Simulation summary

r2SCAN meta-GGA gives CdF4Rb2 (I4/mmm) a crystallographic density Dx of 4.41 g/cm3, an energy relative to competing phases of -2 meV/atom and an atomization energy per atom of 3.63 eV per atom.

r2SCAN+rVV10 gives LiO6OsW (Pbcn) a crystallographic density Dx of 8.21 g/cm3, an energy relative to competing phases of 46 meV/atom and an atomization energy per atom of 5.83 eV per atom.

r2SCAN meta-GGA gives Ca6BiAsN2 (Fm-3m) a crystallographic density Dx of 4.11 g/cm3, an energy relative to competing phases of 12 meV/atom and an atomization energy per atom of 3.97 eV per atom.

r2SCAN+rVV10 gives rock-salt barium sulfide a crystallographic density Dx of 4.31 g/cm3, an energy relative to competing phases of -327 meV/atom and an atomization energy per atom of 5.10 eV per atom. Experimentally, it has a density of 4.25 g/cm³ (cubic, 298 K) and a cohesive energy of 218 kcal/mol.

r2SCAN meta-GGA gives CaNb3O6 (P6_322) a crystallographic density Dx of 5.13 g/cm3, an atomization energy per atom of 6.69 eV per atom and a DOS(EF) of 0.304 per eV per atom.

r2SCAN+rVV10 gives BiS3Tl3 (R3m) a crystallographic density Dx of 7.81 g/cm3 and an atomization energy per atom of 3.11 eV per atom.

DFT (PBE) predicts that BaSbSe4Sn4 (R-3m) has a crystallographic density Dx of 5.81 g/cm3, an energy relative to competing phases of 75 meV/atom, an atomization energy per atom of 3.38 eV per atom and a DOS(EF) of 0.46 per eV per atom.

r2SCAN meta-GGA predicts that LiCuFe2Se4 (Fmm2) has a crystallographic density Dx of 4.54 g/cm3 and an atomization energy per atom of 3.68 eV per atom.

r2SCAN meta-GGA gives lithium zinc silicate (Pmn2_1) a crystallographic density Dx of 3.54 g/cm3, an energy relative to competing phases of -36 meV/atom and an atomization energy per atom of 5.08 eV per atom.

r2SCAN meta-GGA gives BeNiTi (Pnma) (without spin polarization) a crystallographic density Dx of 5.51 g/cm3, an atomization energy per atom of 4.74 eV per atom and a DOS(EF) of 0.637 per eV per atom.

r2SCAN+rVV10 gives Ag2Al2Ga (I4/mmm) a crystallographic density Dx of 6.84 g/cm3, an energy relative to competing phases of 65 meV/atom, an atomization energy per atom of 3.34 eV per atom and a DOS(EF) of 0.33 per eV per atom.

r2SCAN+U predicts that manganese chromate (Pca2_1) has a crystallographic density Dx of 4.84 g/cm3.

r2SCAN+U predicts that Cr7LiO8 (Immm) has a crystallographic density Dx of 4.49 g/cm3, an energy relative to competing phases of 205 meV/atom and a DOS(EF) of 0.05 per eV per atom.

r2SCAN meta-GGA gives cubic Laves phase CeNi2 a crystallographic density Dx of 9.46 g/cm3, an energy relative to competing phases of 35 meV/atom, an atomization energy per atom of 4.74 eV per atom and a DOS(EF) of 1.44 per eV per atom.

r2SCAN meta-GGA predicts that ZnMnSe2 (P-4m2) has a crystallographic density Dx of 4.85 g/cm3, an energy relative to competing phases of 9 meV/atom and an atomization energy per atom of 3.33 eV per atom. As measured, Zn0.5Mn0.5Se (alloy, wurtzite, P63mc) has a density of 4.7869 g/cm³ (X-ray density, X-ray diffraction).

r2SCAN meta-GGA gives Fe2LiP2 (P-4m2) a crystallographic density Dx of 3.46 g/cm3, an atomization energy per atom of 3.94 eV per atom and a DOS(EF) of 0.022 per eV per atom.

r2SCAN+rVV10 predicts that AgAlCu2O2Pt7 (R3m) has a crystallographic density Dx of 15.93 g/cm3, an energy relative to competing phases of 68 meV/atom, an atomization energy per atom of 5.62 eV per atom and a DOS(EF) of 0.85 per eV per atom.

r2SCAN+U gives Fe3O6V (P1) a crystallographic density Dx of 4.79 g/cm3 and an energy relative to competing phases of 35 meV/atom.

r2SCAN meta-GGA predicts that fcc terbium trihydride has a crystallographic density Dx of 7.77 g/cm3, an energy relative to competing phases of 78 meV/atom and a DOS(EF) of 0.06 per eV per atom. When TbH3 (hexagonal, P-3c1) is measured, the density is 6.81 g/cm³.

r2SCAN+rVV10 gives EuCuCl4 (Fddd) a crystallographic density Dx of 4.02 g/cm3, an energy relative to competing phases of 25 meV/atom, an atomization energy per atom of 3.83 eV per atom and a DOS(EF) of 0.60 per eV per atom.

r2SCAN+rVV10 predicts that stibioclaudetite (AsO3Sb) (P2_1/c) has a crystallographic density Dx of 5.12 g/cm3, an energy relative to competing phases of -15 meV/atom and an atomization energy per atom of 4.27 eV per atom.

r2SCAN meta-GGA predicts that As2Ca4Ga2S3 (R3m) has a crystallographic density Dx of 3.55 g/cm3, an energy relative to competing phases of 76 meV/atom and an atomization energy per atom of 4.22 eV per atom.

r2SCAN+rVV10 predicts that CoLiNaS2 (P3m1) has a crystallographic density Dx of 2.93 g/cm3, an energy relative to competing phases of 3 meV/atom and an atomization energy per atom of 3.82 eV per atom.

DFT (PBEsol) gives I4KLi3 (Pm-3m) a crystallographic density Dx of 3.763 g/cm3, a mean NN distance of 3.152 Å, a unit-cell edge length a of 6.303 Å, a mean separation ⟨d⟩ between potassium and its 6 closest neighbors of 3.152 Å and a mean separation ⟨d⟩ between lithium and its 6 closest neighbors of 3.152 Å.